DFT results

* CoRhPtNi (Pmmm): LDA+SOC calculated band gap 0.00 eV
* C14 TiCr2, -3% biaxial strain in the (0001) plane: HSE06 hybrid DFT calculated band gap 0.00 eV
* Co3PdSb8 (P2/m, no. 10): r2SCAN meta-GGA calculated band gap 0.00 eV
* MoTeSe (P-3m1, no. 164): r2SCAN+rVV10 calculated band gap 0.59 eV
* BiZnAlSe4 (P4/nnc, no. 126): HSE06 hybrid DFT calculated band gap 1.24 eV
* CuGe2Sb2 (R3): r2SCAN+rVV10 calculated band gap 0.00 eV
* C20H12Cl2N2Pd (P-1, no. 2): HSE06 hybrid DFT calculated band gap 2.72 eV
* CaFe2O4-type strontium indium oxide: r2SCAN+rVV10 calculated band gap 2.61 eV; vs experiment: band gap 3.6 eV (tunnel structure)
* Ba2MgCdAs4 (I-4m2, no. 119): r2SCAN meta-GGA calculated band gap 0.00 eV
* ScZrCu2 (P4mm, no. 99): HSE06 hybrid DFT calculated band gap 0.00 eV
* Ga2S3 (digallium trisulfide) (Imm2, no. 44), -0.5% biaxial strain in the (001) plane: GW (G0W0@r2SCAN) calculated band gap 3.07 eV; vs experiment: unstrained Ga2S3 (Cc): band gap 3.2 eV
* Tl4ThS4 (C2/m, no. 12): HSE06 hybrid DFT calculated band gap 2.07 eV